hexagonal YGaSi (No. 194); DFT-r2SCAN; Im ε_inter at ħω = 0.5 eV: 74; Im ε_inter at ħω = 0.75 eV: 48; Im ε_inter at ħω = 1 eV: 36; Im ε_inter at ħω = 1.25 eV: 31; Im ε_inter at ħω = 1.5 eV: 29; Im ε_inter at ħω = 2 eV: 28
Ti2VGa (Cmcm), (110) surface; DFT-r2SCAN; electron work function: 4.10 eV
CsMnThS3 (Cmcm); DFT-HSE06; computed single-spin-channel band gap: 2.99 eV
monoclinic Ni2UO2(PO4)2 (No. 12); r²SCAN+U; 3p-projected electron count per P site in the occupied bands: 1.0; occupied P 3p band center relative to the valence band maximum: -5.34 eV; 2p-projected electron count per O site in the occupied bands: 4.9; occupied O 2p band center relative to the valence band maximum: -3.08 eV
UCo2Si2 (I4/mmm); DFT-r2SCAN; mean net atomic charge of U from Bader analysis: 1.60 e; mean net atomic charge of Co from Bader analysis: -0.56 e; mean net atomic charge of Si from Bader analysis: -0.24 e
monoclinic CuMg5O6 (No. 12), T/K = 600; DFT-r2SCAN; κ_L ∥ a (within one 100 nm grain): 4.7 W m⁻¹ K⁻¹; intragrain lattice thermal conductivity along b for a grain size of 100 nm: 5.2 W m⁻¹ K⁻¹; phonon thermal conductivity in the c direction inside one 100 nm grain: 4.6 W m⁻¹ K⁻¹
monoclinic Zn2Al2S5 (No. 4); DFT-r2SCAN; m_e*: 0.30 m₀
orthorhombic LaAu5Ga3 (No. 63); DFT-r2SCAN; Im ε_inter at ħω = 0.5 eV: 71; Im ε_inter at ħω = 0.75 eV: 58; Im ε_inter at ħω = 1 eV: 54; Im ε_inter at ħω = 1.25 eV: 42; Im ε_inter at ħω = 1.5 eV: 32; Im ε_inter at ħω = 2 eV: 18
tetragonal Sr2ZnTe2F2 (No. 115); DFT-r2SCAN; K_0: 50 GPa
tetragonal Sr2RhAu3Sn4 (No. 115); DFT-r2SCAN; plasma energy ħω_p: 4.77 eV; rms Fermi velocity ⟨v_F²⟩^(1/2): 6.65 ×10⁵ m/s; ρ_0 × λ: 15.3 ×10⁻¹⁶ Ω m²; plasma frequency along the direction where it is lowest: 3.03 eV; largest intraband plasma frequency: 5.43 eV; ρ_0λ along the best axis: 11.6 ×10⁻¹⁶ Ω m²
LaCu7O12 (Im-3); r²SCAN+U; crystal density: 6.59 g/cm3; energy relative to the most stable decomposition products: 97 meV/atom; electronic DOS g(E_F): 0.15 per eV per atom
orthorhombic ordered W0.5Mo0.5Rh (No. 25); DFT-r2SCAN; Im ε_inter at ħω = 0.5 eV: 37; Im ε_inter at ħω = 0.75 eV: 33; Im ε_inter at ħω = 1 eV: 32; Im ε_inter at ħω = 1.25 eV: 33; Im ε_inter at ħω = 1.5 eV: 34; Im ε_inter at ħω = 2 eV: 29